{"compound": "Sr2Pt4Sn3Sb", "space_group": "P-4m2", "method": "r2SCAN", "unit cell volume [Å³]": 233.3, "number of atoms in the cell": 10, "volume per atom [Å³]": 23.33}
{"compound": "Li₃MgPd₂Si₂", "space_group": "P4̄m2", "method": "r2SCAN", "unit cell volume [Å³]": 108.9, "number of formula units Z": 1, "volume per atom [Å³]": 13.61}
{"compound": "MgMo₃F₂₀", "space_group": "P3̄", "method": "r²SCAN+U+rVV10", "cell volume (24 atoms) [Å³]": 307.4}
{"compound": "MgV2O4", "space_group": "I41/a", "method": "r²SCAN+U", "unit cell volume [Å³]": 299.3, "number of formula units Z": 4}